DFT results

Formula & Symmetry & Case & Theory & Remark & Result \\
\hline
Tm2S3 & Ia-3 & - & r2SCAN & - & electron Fröhlich coupling constant 1.45; electron polaron binding energy 56 meV; polaron-renormalized electron effective mass 0.73 mₑ; dimensionless Fröhlich hole–phonon coupling constant 2.10; E$_{b}$ (hole polaron) 83 meV; m$_{pol}$ (holes) 2.1 mₑ \\
Al$_{x}$Ga$_{1-x}$As (x = 0.3125)/Al$_{0.375}$Ga$_{0.625}$As$_{0.8125}$P$_{0.1875}$, strained to GaAs (001) & - & - & HSE06+SOC & - & barrier height for electrons going from Al$_{0.3125}$Ga$_{0.6875}$As to Al$_{0.375}$Ga$_{0.625}$As$_{0.8125}$P$_{0.1875}$ 0.0705 eV; barrier height for holes going from Al$_{0.3125}$Ga$_{0.6875}$As to Al$_{0.375}$Ga$_{0.625}$As$_{0.8125}$P$_{0.1875}$ 0.0955 eV; computed bandgap of Al$_{0.3125}$Ga$_{0.6875}$As 1.72 eV; computed bandgap of Al$_{0.375}$Ga$_{0.625}$As$_{0.8125}$P$_{0.1875}$ 1.88 eV \\
tetragonal WMn$_{5}$Al$_{2}$ & P4/mmm & - & r2SCAN & - & magnetization μ_0M (r2SCAN) 0.00 T \\
Co3Ru4Al & Im-3m & double counting: fixed, bands: pbesol, kelvin: 600 & PBEsol+DMFT at 600 K with a fixed double counting, paramagnetic & - & paramagnetic DMFT band gap 0.0 eV; DMFT quasiparticle mass enhancement m*/m$_{b}$ 2.79; DMFT electronic specific heat coefficient per formula unit 118.3 mJ/(mol K²); largest PM-state long-lived site magnetic moment along one axis calculated with DMFT 1.27 μB; largest instantaneous local magnetic moment along one axis from DMFT 1.80 μB \\
calcium stannate (01-12) [R-3]/gadolinium vanadate (110) [I4$_{1}$/amd] heterojunction & - & - & r²SCAN+rVV10 with HSE06 band edges & 4f levels left out & barrier height for holes going from CaSnO$_{3}$ to GdVO$_{4}$ 0.150 eV; barrier height for electrons going from GdVO$_{4}$ to CaSnO$_{3}$ 0.494 eV \\
orthorhombic LaYAs$_{2}$Te$_{2}$ & Pmc2$_{1}$ & 1/1 superlattice & PET-MAD-S 1.6 (machine-learned potential) & - & θ$_{D}$ from the mean sound velocity 245.4 K \\
AgPtAsS2 & Cmc21 & electrons & r²SCAN+SOC & The undoped crystal's own electrons and holes change the coefficient by 10 μV/K or more up to 10¹⁸ per cm³ at 300 K, up to 10¹⁹ at 600 K and up to 10²⁰ at 900 K, and the second set's often at heavier doping and lower temperature too. Those values hang on the gap, and on giving electrons and holes the same relaxation time. r2SCAN usually makes a gap too narrow. HSE06 gives these bands a gap of 0.69 eV & largest ratio of power factor to scattering time at 300 K with a thermopower of at least 100 μV/K in magnitude 11 ×10¹⁰ W/(m K² s) \\
triclinic V$_{2}$Zn$_{3}$ & P-1 & - & optB88-vdW & - & magnetic moment per atom 0.10 μB/atom \\
rhombohedral barium titanate & - & (21-31)-oriented surface & r2SCAN & - & E$_{surf}$ 1.15 J/m^2 \\
tetragonal NbFe$_{2}$Pd & P4/mmm & - & r²SCAN+SOC & - & μ₀M_spin 0.60 T \\
tetragonal Cd$_{4}$BeS$_{5}$ & I-4 & - & r2SCAN & - & magnetic moment per atom 0.00 μB/atom \\
monoclinic BaNi(SO$_{4}$)$_{2}$ & C2/m & - & r²SCAN+U & - & mean Ba on-site force constant 88 N/m; mean Ni on-site force constant 194 N/m; mean S on-site force constant 1241 N/m; mean O on-site force constant 368 N/m \\
rhombohedral NaPb$_{2}$GaO$_{6}$ & R3 & - & r2SCAN & - & electron effective mass for density of states calculations 0.26 mₑ; effective conduction band density of states (300 K) 3.2e+18 cm^-3; CB1–CB2 separation 3.48 eV; hole effective mass m$_{p}$* 5.6 mₑ; hole DOS mass m$_{dh}$ 17 mₑ; VB effective density of states at 300 K 1.7e+21 cm^-3 \\
tetragonal Li$_{2}$MgGeTe$_{4}$ & I-4 & under biaxial strain of +1% in the (001) plane & r2SCAN & - & low-frequency dielectric constant 8.3 \\
tetragonal BaAu$_{2}$InSn & P4/nmm & - & WC & doubtful: it includes the strain energy of another functional's geometry & E$_{f}$ -0.57 eV/atom \\
trigonal Fe$_{2}$Co$_{3}$Sn & P-3m1 & constrained to the Fe$_{2}$Co$_{3}$Ga lattice & r2SCAN & - & density of states within about 0.4 eV of the Fermi energy 0.517 states/eV per atom; DOS spin polarization near E$_{F}$ -47.52 %; maximum site-projected spin moment 3.047 μB \\
monoclinic MgTeO$_{4}$ & P2/c & - & G0W0@r²SCAN (with r²SCAN's spin-orbit coupling added) & - & computed smallest direct gap from G0W0 with spin-orbit coupling 4.66 eV; computed offset of the smallest direct gap above the band gap in G0W0 with SOC 0.10 eV \\
angelellite (Fe$_{4}$O$_{3}$(AsO$_{4}$)$_{2}$) & - & (1-11)-oriented surface, outermost layer O, subsurface FeO & r²SCAN+U & - & displacement of surface oxygen atoms away from the middle of the slab 0.04 Å \\
YRh on InAlP2(001) & - & - & r2SCAN & - & γ$_{int}$ -0.68 J/m^2 \\
hexagonal Zr$_{2}$BiP & P6$_{3}$/mmc & - & r2SCAN & - & shortest Zr–P bond length 2.61 Å; shortest Zr–Bi bond length 3.03 Å \\
W2CrFe3 & R-3m & - & r2SCAN & - & g(E$_{F}$) 1.30 per eV per atom \\
4H-silicon carbide & - & pair made of oxygen at the carbon position and nitrogen at the carbon position & r2SCAN & - & complex binding energy (energy cost of separating the pair) for N$_{C}^{+1}$ + O$_{C}^{+2}$ → (N$_{C}$–O$_{C}$)$^{+3}$ -0.87 eV; complex binding energy (energy cost of separating the pair) for N$_{C}^{+1}$ + O$_{C}^{+1}$ → (N$_{C}$–O$_{C}$)$^{+2}$ -0.40 eV; complex binding energy (energy cost of separating the pair) for N$_{C}^{+1}$ + O$_{C}^{0}$ → (N$_{C}$–O$_{C}$)$^{+1}$ 0.20 eV \\
tetragonal Mn$_{3}$CoNi$_{12}$ & P4/mmm & - & r²SCAN+SOC & - & MAE per unit volume 0.18 MJ/m³; anisotropy energy E$_{ani}$ 0.013 meV per magnetic atom; μ₀H_a 0.33 T; dimensionless magnetic hardness (κ) 0.34; theoretical (BH)_max 280 kJ/m³; μ₀M_spin 1.40 T \\
orthorhombic Rb$_{2}$O$_{2}$H$_{2}$SeCl$_{4}$ & Cmc2$_{1}$ & - & HSE06 & - & computed VBM–CBM gap 3.78 eV \\